When Y2Cu4Zn3Al (space group P-4m2) is calculated with r²SCAN, the C11 is 107 GPa, the C12 is 91.6 GPa, the C13 is 90.8 GPa, the C33 is 128 GPa, the C44 is 36.8 GPa and the C66 is 41.8 GPa.